First-principles data

According to r2SCAN+rVV10, RuTe2 in C2/m has a density of states at the Fermi energy including spin-orbit interaction of 0.25 per eV per atom. At the r²SCAN level, HfPuK₂S₄ in #10 shows a density of states at the Fermi energy including spin-orbit interaction of 0.70 per eV per atom. According to r²SCAN, Hf₅C₄N in #71 has a density of states at the Fermi energy including spin-orbit interaction of 0.14 per eV per atom and a cohesive energy including spin-orbit coupling of 7.84 eV atom⁻¹. At the r²SCAN level, SnMgPuH in #129 shows a density of states at the Fermi energy including spin-orbit interaction of 0.73 per eV per atom. According to r²SCAN, Pt₈Cr₂V in #71 has a density of states at the Fermi energy including spin-orbit interaction of 0.61 per eV per atom and a cohesive energy including spin-orbit coupling of 5.12 eV atom⁻¹. At the r²SCAN level, Zr₄SbN₂S in #187 shows a density of states at the Fermi energy including spin-orbit interaction of 0.31 per eV per atom. At the r²SCAN level, CrTa in #194 shows a density of states at the Fermi energy including spin-orbit interaction of 0.66 per eV per atom and a cohesive energy including spin-orbit coupling of 5.40 eV atom⁻¹. At the r²SCAN level, SnTi₅ in #189 shows a density of states at the Fermi energy including spin-orbit interaction of 1.01 per eV per atom. According to r²SCAN, Al₃Au₂NiZrSc₂ in #38 has a density of states at the Fermi energy including spin-orbit interaction of 0.57 per eV per atom. According to r2SCAN+rVV10, Sn₃AsS₆ in #11 has a density of states at the Fermi energy including spin-orbit interaction of 0.23 per eV per atom. At the r²SCAN level, Au₂CuPtBa₆ in #146 shows a density of states at the Fermi energy including spin-orbit interaction of 0.65 per eV per atom. According to r²SCAN, AuRhY₂ in #38 has a density of states at the Fermi energy including spin-orbit interaction of 0.63 per eV per atom. At the r²SCAN level, Co₂CrW in #123 shows a density of states at the Fermi energy including spin-orbit interaction of 0.53 per eV per atom and a cohesive energy including spin-orbit coupling of 4.86 eV atom⁻¹. At the r²SCAN level, Au₇Cu₂Pd₃ in #69 shows a density of states at the Fermi energy including spin-orbit interaction of 0.30 per eV per atom. At the r²SCAN level, PtSrSi₃ in #107 shows a density of states at the Fermi energy including spin-orbit interaction of 0.28 per eV per atom. At the r²SCAN level, Cu₂TlKF₆ in #225 shows a density of states at the Fermi energy including spin-orbit interaction of 0.20 per eV per atom. According to r2SCAN+rVV10, PdAgTe₃ in #2 has a density of states at the Fermi energy including spin-orbit interaction of 0.39 per eV per atom. According to r²SCAN, In₄AuRhY₂ in #38 has a density of states at the Fermi energy including spin-orbit interaction of 0.38 per eV per atom. At the r²SCAN level, AlZnPt₂Ni₂Ti₂ in #115 shows a density of states at the Fermi energy including spin-orbit interaction of 0.70 per eV per atom and a cohesive energy including spin-orbit coupling of 4.96 eV atom⁻¹. According to r²SCAN, Ir₆Co₅V in #71 has a density of states at the Fermi energy including spin-orbit interaction of 0.78 per eV per atom and a cohesive energy including spin-orbit coupling of 5.60 eV atom⁻¹. At the r2SCAN+rVV10 level, Mg6GaBi3 in Pbam shows a density of states at the Fermi energy including spin-orbit interaction of 0.18 per eV per atom. At the r²SCAN level, AuCuPd₂Mg₄ in #166 shows a density of states at the Fermi energy including spin-orbit interaction of 0.34 per eV per atom. According to r²SCAN, Mn2Ir9Zn in P4/mmm has a density of states at the Fermi energy including spin-orbit interaction of 1.00 per eV per atom and a cohesive energy including spin-orbit coupling of 5.60 eV atom⁻¹. According to r²SCAN, Sn₅Li₂ in #127 has a density of states at the Fermi energy including spin-orbit interaction of 0.37 per eV per atom. At the r²SCAN level, BaSrAu2P2 in P-3m1 shows a density of states at the Fermi energy including spin-orbit interaction of 0.07 per eV per atom. At the r²SCAN level, Pd₅Ba₂Sb in #107 shows a density of states at the Fermi energy including spin-orbit interaction of 0.48 per eV per atom. At the r²SCAN level, Ti2V2Ir in I4/mmm shows a density of states at the Fermi energy including spin-orbit interaction of 0.79 per eV per atom and a cohesive energy including spin-orbit coupling of 5.47 eV atom⁻¹. At the r²SCAN level, Pt₅NiSb in #123 shows a density of states at the Fermi energy including spin-orbit interaction of 0.65 per eV per atom. At the r²SCAN level, Ga₃Nb₃Ti₇Sb₃ in #189 shows a density of states at the Fermi energy including spin-orbit interaction of 0.61 per eV per atom. At the r²SCAN level, Y₄GeCBi in #63 shows a density of states at the Fermi energy including spin-orbit interaction of 0.55 per eV per atom. At the r²SCAN level, PtCo₂ in #63 shows a density of states at the Fermi energy including spin-orbit interaction of 0.58 per eV per atom and a cohesive energy including spin-orbit coupling of 4.88 eV atom⁻¹. According to r²SCAN, Nb₆TaHf in #38 has a density of states at the Fermi energy including spin-orbit interaction of 1.35 per eV per atom and a cohesive energy including spin-orbit coupling of 6.42 eV atom⁻¹.